First-principles data

Formula, Space group, Functional, Calculated band gap [eV]
PdAu₆In, I4/mmm, r2SCAN meta-GGA, 0.00
Ag2Sn2Te3, P21/c, HSE06 hybrid DFT, 0.00